Calculated properties

When La2IrSn (Cmcm) is calculated with r2SCAN meta-GGA, the energy above the ground-state hull is 59 meV atom⁻¹, the cohesive energy E<sub>c</sub> is 5.38 eV per atom, the DOS at E<sub>F</sub> is 0.50 per eV per atom, the bare Sommerfeld coefficient is 4.72 mJ/(mol K²), the crystallographic density D<sub>x</sub> is 8.47 g/cm^3 and the SOC-corrected formation energy is -0.804 eV per atom.
When Ca<sub>3</sub>AlO (Pm-3m, No. 221) is calculated with DFT (PBEsol), the lowest ω<sub>opt</sub>(Γ) (< 0 if imaginary) is 147.3 cm-1, the linear CTE α<sub>avg</sub> (300 K) is 15.14 10⁻⁶/K, the overall Grueneisen parameter (T = 300 K) is 1.403, the isobaric heat capacity at 300 K is 119.40 J/(mol K) and the S_298.15 is 148.15 J/(mol K).